Computed values

According to MACE-MPA-0+D3(BJ) (machine-learned potential), Ga5Al3In2N10 (space group Pm, monoclinic) has a unit cell volume of 194.7 Å³, a number of formula units Z of 1 and a volume per atom of 9.734 Å³.